Q: What does r²SCAN+rVV10 give for BrCl in Cmcm?
A: The total magnetic moment per formula unit is 0.00 μB.

Q: What does r2SCAN meta-GGA give for the Sr-Ca-La-Ni compound SrCaLa2Ni in P4/mmm, no. 123?
A: The total magnetic moment per formula unit is 0.00 μB.